Computed values

* Ca2PdPt3As4 [P-4m2]: r2SCAN meta-GGA formation energy per atom -0.81 eV/atom